{"formula": "Pt8SeS7", "sg": "P1", "case": "+1.6% uniaxial strain along [010], other dimensions held", "xc": "r2SCAN", "ΔE vs. the undeformed cell [meV per atom]": 3.039, "uniaxial stress σ (positive in tension) [GPa]": 3.498}
{"formula": "27R-SiC", "sg": "R3m", "case": "+1.5% axial strain in the [1-100] direction", "xc": "MEAM (force field)", "ΔE vs. the undeformed cell [meV per atom]": 2.618, "uniaxial stress σ (positive in tension) [GPa]": 5.430}
{"formula": "TiSb3P", "sg": "Pm", "case": "+3% axial strain along [010] at fixed cross-section", "xc": "r2SCAN", "remark": "doubtful", "ΔE vs. the undeformed cell [meV per atom]": 6.406}
{"formula": "AtCl3", "sg": "Cmc21", "case": "+5.4% shear strain between [100] and [001]", "xc": "r2SCAN+D3(BJ)", "ΔE vs. the undeformed cell [meV per atom]": 1.219, "shear stress [GPa]": 0.229}
{"formula": "Mg2Sc2Ni", "sg": "I4/mmm", "case": "(001)-plane biaxial strain: -2%", "xc": "LDA", "remark": "doubtful", "ΔE vs. the undeformed cell [meV per atom]": 3.955}
{"formula": "ordered Cd0.75Hg0.25S0.5Se0.5", "sg": "R3m", "case": "applied [0001]–[11-20] shear of +1.12%", "xc": "PET-OMat-S (machine-learned potential)", "ΔE vs. the undeformed cell [meV per atom]": 0.129, "shear stress [GPa]": 0.143}
{"formula": "Ga2NP", "sg": "P3m1", "case": "(10-10)-plane biaxial strain: -1.2%", "xc": "PET-OMat-S (machine-learned potential)", "ΔE vs. the undeformed cell [meV per atom]": 3.259, "average in-plane stress (tensile positive) [GPa]": -2.781}
{"formula": "wurtzite ZnO", "case": "(11-20)-plane biaxial strain: +0.8%", "xc": "r2SCAN", "ΔE vs. the undeformed cell [meV per atom]": 1.113, "average in-plane stress (tensile positive) [GPa]": 1.550}
{"formula": "MnCu2TeO6", "sg": "R3", "case": "-0.75% biaxial strain in the (0001) plane", "xc": "MACE-MPA-0 (machine-learned potential)", "ΔE vs. the undeformed cell [meV per atom]": 0.999, "average in-plane stress (tensile positive) [GPa]": -1.841}
{"formula": "C2H7N3O2", "sg": "P-1", "case": "+2.4% equibiaxial strain in (010), other strain components zero", "xc": "MACE-MPA-0+D3(BJ) (machine-learned potential)", "ΔE vs. the undeformed cell [meV per atom]": 1.304, "average in-plane stress (tensile positive) [GPa]": 0.859}
{"formula": "GeSi3", "sg": "Cc", "case": "-1.5% uniaxial strain along [100]", "xc": "Tersoff (force field)", "ΔE vs. the undeformed cell [meV per atom]": 1.409, "uniaxial stress σ (positive in tension) [GPa]": -1.591}
{"formula": "alpha-Ga2O3", "case": "(10-10)-plane biaxial strain: -1.2%", "xc": "PBEsol", "ΔE vs. the undeformed cell [meV per atom]": 3.460, "average in-plane stress (tensile positive) [GPa]": -4.486}